{"formula": "Fe3Mn4Pt", "sg": "#139", "xc": "DFT-LDA", "unit cell volume [Å³]": 168.2, "number of atoms in the cell": 16}